Computed values

## KLi2(CO3)F [P6322]
HSE06+D3 results
cell volume (16 atoms): 194.4 Å³